Calculated properties

the PdTe2/6H-SiC (0001) contact was studied in DFT-r2SCAN, where its interfacial energy equals 1.18 J m⁻².
Within DFT-r2SCAN, the PtSi/AlP (001) contact is found to have an interfacial energy of 0.65 J m⁻².
Within DFT-r2SCAN, the Sn/Ge (111) contact is found to have an interfacial energy of 0.35 J m⁻².
Within DFT-r2SCAN, the Rh2Si/InAs (100) contact is found to have an interfacial energy of 1.11 J m⁻².
SrSi on Si(001), with segregated Al was studied in DFT-r2SCAN, where its interfacial energy equals 0.46 J m⁻².
Within DFT-r2SCAN, the LuSi/Ge (100) contact is found to have an interfacial energy of 0.17 J m⁻².
the Ru/F-terminated diamond (110) contact was studied in DFT-r2SCAN, where its interfacial energy equals -1.56 J m⁻².
the Ti2Ga/GaN (0001) contact was studied in DFT-r2SCAN, where its interfacial energy equals -0.71 J m⁻².